Computed values

Al3AuNi4 (space group P4/mmm, no. 123), neutral point defect V_Au, 32-atom cell, from the pure elements by LDA (remark: doubtful: it includes the strain energy of another functional's geometry) -> formation enthalpy 2.2 eV
Ir4Mg2SrSi4 (space group I-42m, no. 121), neutral point defect V_Ir, 33-atom cell, from the pure elements by rev-vdW-DF2 (remark: doubtful: it includes the strain energy of another functional's geometry) -> formation enthalpy 2.3 eV
Ca5Ag (space group C2/m), neutral Ag vacancy, 36-atom cell, Ca-rich by MS-PBEl (remark: doubtful: it includes the strain energy of another functional's geometry) -> formation enthalpy 0.4 eV
Ag5Ge2O6 (space group P-31m), neutral Ge-on-Ag antisite (10-fold site), 39-atom cell, from the pure elements by r2SCAN -> formation enthalpy -0.2 eV
MoTa3As3P (space group Cm, no. 8), neutral point defect V_Ta (site 3 of 3), 24-atom cell, from the pure elements by SOGGA (remark: doubtful: it includes the strain energy of another functional's geometry) -> formation enthalpy 2.8 eV
HgAg2SiSe4 (space group I-42m, no. 121), neutral point defect V_Ag, Ag-rich by r²SCAN+rVV10 -> formation enthalpy 0.2 eV
TiRh4Zn2Al (space group P4/mmm), neutral Al-on-Rh antisite, 32-atom cell, from the pure elements by r²SCAN+rVV10+SOC -> formation enthalpy 1.6 eV
Si2Te3, neutral point defect Si_Te in a sheet, 30-atom cell, Si-rich by r2SCAN -> formation enthalpy 1.6 eV
CuAgS (space group Cmcm, no. 63), neutral point defect V_Ag, 24-atom cell, from the pure elements by PET-OMAD-S (machine-learned potential) -> formation enthalpy 0.1 eV
Al9Cu2Ir (space group P4/mmm, no. 123), neutral point defect V_Ir, 48-atom cell, from the pure elements by AM05 (remark: doubtful: it includes the strain energy of another functional's geometry) -> formation enthalpy 2.6 eV
CrB-type GaSc, neutral point defect V_Ga, Ga-rich by r2SCAN -> formation enthalpy 2.3 eV
Al7P4Sb3 (space group R3), neutral P-on-Sb antisite, 42-atom cell, from the pure elements by HSE06 (remark: doubtful: it includes the strain energy of another functional's geometry) -> formation enthalpy -0.8 eV
Ag2CuNa2KAs2 (space group C2/m, no. 12), neutral point defect V_Ag, Ag-rich by r2SCAN -> formation enthalpy 1.0 eV
LuYLa2O6 (space group R3, no. 146), neutral point defect Y_La (site 1 of 2), 30-atom cell, from the pure elements by r²SCAN+D3(BJ)-ATM -> formation enthalpy -0.4 eV
SnAgLa3S7 (space group P63, no. 173), neutral point defect V_Ag, Ag-rich by r2SCAN -> formation enthalpy 1.4 eV
InCuLa (space group P-62m, no. 189), neutral point defect V_La, La-rich by r2SCAN -> formation enthalpy 2.9 eV
ordered Hf1.5Ti0.5CN (space group C2/m, no. 12), neutral point defect N_i, 48-atom cell, from the pure elements by r²SCAN+SOC (remark: doubtful: it includes the strain energy of another functional's geometry) -> formation enthalpy 3.4 eV
Ti2In5 (space group P4/mbm), neutral Ti vacancy, Ti-rich by r2SCAN -> formation enthalpy 1.4 eV
Pb8S4Se3Te (space group P-1), neutral Te-on-Pb antisite (site 1 of 4), 32-atom cell, from the pure elements by PET-OMat-S (machine-learned potential) -> formation enthalpy 1.9 eV
ordered W0.25Mo0.75S0.75Te1.25 (space group Pm, no. 6), neutral point defect V_Mo (site 3 of 3), 24-atom cell, from the pure elements by rev-vdW-DF2 (remark: doubtful: it includes the strain energy of another functional's geometry) -> formation enthalpy 3.7 eV
MgBa3Si2O8 (space group P-3, no. 147), neutral point defect V_Mg, site 1b at 0 0 0.5, Mg-rich by r2SCAN -> formation enthalpy 8.1 eV
CaMg6Cu6 (space group C2/m), neutral Cu vacancy (site 2 of 2), 26-atom cell, from the pure elements by SG4 (remark: doubtful: it includes the strain energy of another functional's geometry) -> formation enthalpy 1.2 eV
Hg4Cd2Se3Te3 (space group Cm, no. 8), neutral point defect V_Hg (next to 1 Se and 3 Te), 36-atom cell, from the pure elements by HSE06 (remark: doubtful: it includes the strain energy of another functional's geometry) -> formation enthalpy 2.6 eV
Sn2ZnCa4 (space group R-3m, no. 166), neutral point defect V_Ca (5-fold site), 28-atom cell, from the pure elements by r2SCAN -> formation enthalpy 1.7 eV